Calculated properties

According to MACE-MPA-0 (machine-learned potential), tetragonal Ni₈Ru (space group I4/mmm, #139) has a volume of the unit cell (Z = 2) of 203.9 Å³ and a volume per atom of 11.33 Å³. According to r2SCAN, Ga5PSb4 (space group Imm2) has a volume of the unit cell of 538.2 Å³ and a number of formula units Z of 2. At the PBEsol level, RuIr3O8 (space group R-3) shows a cell volume (hexagonal axes) of 344.8 Å³ and a number of formula units Z of 3. According to r2SCAN, monoclinic As₂O₈RaTi (space group C2/m, #12) has a conventional cell volume of 367.9 Å³ and a number of atoms in the cell of 24. At the r2SCAN+D3(BJ)-ATM level, hexagonal GaTe shows a cell volume V of 245.6 Å³ and a number of formula units Z of 4. At the PBEsol level, orthorhombic perovskite LaMnO₃ shows a unit-cell volume (Z = 4) of 233.9 Å³. At the HSE06 level, orthorhombic Ge₂IrPt₅Si (space group Amm2, #38) shows a volume of the conventional unit cell of 270.9 Å³ and a number of atoms in the cell of 18. According to r2SCAN, hexagonal O₁₉V₇Y (space group P6₃mc, #186) has a volume of the unit cell of 1091 Å³, a number of formula units Z of 2 and a volume per atom of 20.20 Å³. According to SevenNet-l3i5 (machine-learned potential), cubic Sn (space group Pm3̄m, #221) has a conventional cell volume of 29.53 Å³ and a number of atoms in the cell of 1. According to r2SCAN, LiGaH4 (space group Cmcm) has a unit-cell volume of 270.0 Å³, a number of atoms in the cell of 24 and a volume per atom of 11.25 Å³. At the r2SCAN level, trigonal Al₄AsIn₂P₅ (space group P3m1, #156) shows a volume of the conventional unit cell of 271.2 Å³, a number of atoms in the cell of 12 and a volume per atom of 22.60 Å³. According to vdW-DF3-opt2, MgHg2Zn2Se5 (space group I-4m2) has a unit cell volume of 524.6 Å³ and a number of formula units Z of 2. According to PBEsol, cubic Hg₃PbTe₄ (space group Pm3̄m, #221) has a unit cell volume of 229.0 Å³ and a number of formula units Z of 1. At the r2SCAN+rVV10 level, Sn4As2Se (space group R3m) shows a unit-cell volume (hexagonal axes) of 544.9 Å³ and a number of formula units Z of 3. According to r2SCAN, hexagonal AgMgSr (space group P6̄2m, #189) has a unit cell volume of 252.4 Å³ and a number of atoms in the cell of 9. At the MACE-MPA-0 (machine-learned potential) level, monoclinic CoCu₅ (space group C2/m, #12) shows a unit cell volume (Z = 2) of 141.9 Å³.